Simulation summary

Within r²SCAN, Ca6IrAu in P-31c is found to have a mean Bader charge (Ca) of 1.09 e, a mean Bader charge (Ir) of -3.71 e and a mean Bader charge (Au) of -2.82 e. Ac2GeBr2 in R-3m was studied in r2SCAN+rVV10, where its mean Bader charge (Ac) equals 1.85 e, its mean Bader charge (Ge) equals -2.12 e and its mean Bader charge (Br) equals -0.79 e. Within r²SCAN, Th3Ga2 in P4/mbm is found to have a mean Bader charge (Th) of 0.92 e and a mean Bader charge (Ga) of -1.38 e. Mg2Ni3In2 in R-3m was studied in r²SCAN, where its mean Bader charge (Mg) equals 1.56 e, its mean Bader charge (Ni) equals -1.09 e and its mean Bader charge (In) equals 0.07 e. Within r²SCAN, La3Ru in Cmcm is found to have a mean Bader charge (La) of 0.66 e and a mean Bader charge (Ru) of -1.97 e. Within r2SCAN+rVV10, C6H11O5N in P1 is found to have a mean Bader charge (C) of 0.65 e, a mean Bader charge (H) of 0.31 e, a mean Bader charge (O) of -1.23 e and a mean Bader charge (N) of -1.12 e. Within r²SCAN, PdAgZn4 in Cmmm is found to have a mean Bader charge (Pd) of -0.62 e, a mean Bader charge (Ag) of -0.28 e and a mean Bader charge (Zn) of 0.22 e. Within r²SCAN, FeRhIrZn in F-43m is found to have a mean Bader charge (Fe) of 0.81 e, a mean Bader charge (Rh) of -0.43 e, a mean Bader charge (Ir) of -0.88 e and a mean Bader charge (Zn) of 0.50 e. Within r²SCAN, Ag6GeF12 in R-3 is found to have a mean Bader charge (Ag) of 0.98 e, a mean Bader charge (Ge) of 2.78 e and a mean Bader charge (F) of -0.72 e. Within r²SCAN, CrZn2Al8 in C2/m is found to have a mean Bader charge (Cr) of -0.14 e, a mean Bader charge (Zn) of -0.57 e and a mean Bader charge (Al) of 0.16 e. C22H42Si2 in P-1 was studied in r2SCAN+rVV10, where its mean Bader charge (Si) equals 2.89 e and its mean Bader charge (H) equals 0.00 e. Within r²SCAN, Mg2Zn3 in Cmce is found to have a mean Bader charge (Mg) of 1.51 e and a mean Bader charge (Zn) of -1.01 e. Within r²SCAN, Y3PdCu2Al3 in P-62m is found to have a mean Bader charge (Y) of 1.59 e, a mean Bader charge (Pd) of -2.99 e, a mean Bader charge (Cu) of -1.63 e and a mean Bader charge (Al) of 0.49 e. Ba4Sr5Ca3 in P-1 was studied in r²SCAN, where its mean Bader charge (Ba) equals 0.37 e, its mean Bader charge (Sr) equals 0.36 e and its mean Bader charge (Ca) equals -1.03 e. Within r2SCAN+rVV10, SrLa4Te5 in C2/m is found to have a mean Bader charge (Sr) of 1.42 e, a mean Bader charge (La) of 1.51 e and a mean Bader charge (Te) of -1.49 e. Within r2SCAN+U, NaTl2NpBr6 in P2_1/c is found to have a mean Bader charge (Na) of 0.88 e, a mean Bader charge (Tl) of 0.72 e, a mean Bader charge (Np) of 1.99 e and a mean Bader charge (Br) of -0.72 e. Within r2SCAN+rVV10, CsLi2TaSe4 in Ama2 is found to have a mean Bader charge (Cs) of 0.84 e, a mean Bader charge (Li) of 0.88 e, a mean Bader charge (Ta) of 1.77 e and a mean Bader charge (Se) of -1.09 e. Within r2SCAN+rVV10, Y6As2Te3S in C2/m is found to have a mean Bader charge (Y) of 1.70 e, a mean Bader charge (As) of -2.03 e, a mean Bader charge (Te) of -1.44 e and a mean Bader charge (S) of -1.83 e. TiPd5 in Cmmm was studied in r²SCAN, where its mean Bader charge (Ti) equals 1.62 e and its mean Bader charge (Pd) equals -0.32 e. Within r2SCAN+rVV10, La2ZnSe4 in P2_1/m is found to have a mean Bader charge (La) of 1.87 e, a mean Bader charge (Zn) of 0.74 e and a mean Bader charge (Se) of -1.12 e. TaNb2Ga in P4/mmm was studied in r²SCAN, where its mean Bader charge (Ta) equals 0.01 e, its mean Bader charge (Nb) equals 0.39 e and its mean Bader charge (Ga) equals -0.80 e. Within r2SCAN+rVV10, C11H12N4O in C2/c is found to have a mean Bader charge (C) of 0.37 e, a mean Bader charge (H) of 0.21 e, a mean Bader charge (O) of -1.31 e and a mean Bader charge (N) of -1.33 e. Ag5Au6Bi in Immm was studied in r²SCAN, where its mean Bader charge (Ag) equals 0.21 e, its mean Bader charge (Au) equals -0.27 e and its mean Bader charge (Bi) equals 0.58 e. La3Nb8O24 in C2/m was studied in r²SCAN, where its mean Bader charge (La) equals 2.19 e, its mean Bader charge (Nb) equals 2.88 e and its mean Bader charge (O) equals -1.23 e. Am2Pd2Zn in Immm was studied in r²SCAN, where its mean Bader charge (Am) equals 1.04 e, its mean Bader charge (Pd) equals -1.00 e and its mean Bader charge (Zn) equals -0.09 e. RbAuUSe3 in Cmcm was studied in r2SCAN+rVV10, where its mean Bader charge (Rb) equals 0.81 e, its mean Bader charge (Au) equals -0.19 e, its mean Bader charge (U) equals 1.96 e and its mean Bader charge (Se) equals -0.86 e. Within r²SCAN, TaNiRhPd in Pmmm is found to have a mean Bader charge (Ta) of 1.52 e, a mean Bader charge (Ni) of -0.19 e, a mean Bader charge (Rh) of -0.70 e and a mean Bader charge (Pd) of -0.63 e. TiNi9Al2 in P4/mmm was studied in r²SCAN, where its mean Bader charge (Ti) equals 1.45 e, its mean Bader charge (Ni) equals -0.61 e and its mean Bader charge (Al) equals 2.03 e. Within r²SCAN, HfS in P6_3/mmc is found to have a mean Bader charge (Hf) of 1.54 e and a mean Bader charge (S) of -1.54 e. Sc5CAs2 in Pbam was studied in r²SCAN, where its mean Bader charge (Sc) equals 1.34 e, its mean Bader charge (C) equals -2.48 e and its mean Bader charge (As) equals -2.10 e. PbBiSbO6 in P-31c was studied in r²SCAN, where its mean Bader charge (Pb) equals 2.16 e, its mean Bader charge (Bi) equals 2.10 e, its mean Bader charge (Sb) equals 3.03 e and its mean Bader charge (O) equals -1.21 e. Sc4SiAsS2 in P2/m was studied in r²SCAN, where its mean Bader charge (Sc) equals 1.65 e, its mean Bader charge (Si) equals -1.85 e, its mean Bader charge (As) equals -1.73 e and its mean Bader charge (S) equals -1.50 e.